AlW (Fd-3m, #227) by hybrid DFT (HSE06) => volume of the unit cell 239.5 Å³, number of formula units Z 8
H2KPd (Cmcm, #63) by r²SCAN+rVV10 => volume of the unit cell 262.7 Å³, number of formula units Z 4
Ag3AlMg (P21/c, #14) by DFT (r2SCAN) => volume of the unit cell 340.0 Å³, number of formula units Z 4, volume per atom 17.00 Å³
BC3Ce (Pbam, #55) by DFT (PBE) => volume of the unit cell (Z = 4) 214.4 Å³
lithium niobate (C2/m, #12) by MACE-MPA-0 (machine-learned potential) => volume of the unit cell 253.3 Å³, number of formula units Z 4
Hf3Se3Te5Zr (P3m1, #156) by HSE06+D3(BJ) => volume of the unit cell 315.2 Å³, number of atoms in the cell 12
MoN2W (Pmm2, #25) by DFT (PBE) => volume of the unit cell (4 atoms) 41.21 Å³, volume per atom 10.30 Å³
Ge5Si7 (P3m1, #156) by SevenNet-l3i5 (machine-learned potential) => volume of the unit cell 260.2 Å³, number of atoms in the cell 12
BaMgB2O5 (C2) by SevenNet-0+D3(BJ) (machine-learned potential) => volume of the unit cell (Z = 2) 237.8 Å³
InN5Sc4 (Immm, #71) by DFT (r2SCAN) => volume of the unit cell (20 atoms) 232.7 Å³, volume per atom 11.63 Å³
AsO2Ti3 (P-3m1, #164) by DFT (r2SCAN) => volume of the unit cell (Z = 1) 71.56 Å³
AlGaIn2Se6 (C2/c, #15) by DFT (r2SCAN) => volume of the unit cell 1063 Å³, number of atoms in the cell 40, volume per atom 26.57 Å³